Calculated properties

According to DFT (r2SCAN), BrMoS in F-43m, #216 (at T = 300 K) has a lattice thermal conductivity of 5.4 W/(m K), an isotopically pure lattice thermal conductivity of 5.5 W/(m K), a lattice thermal conductivity in 100 nm grains of 3.4 W/(m K), a lattice thermal diffusivity of 3.1 mm²/s, an isochoric heat capacity of 1.75 MJ/(m³ K) and a heat capacity weighted anharmonic linewidth percent of frequency of 0.67.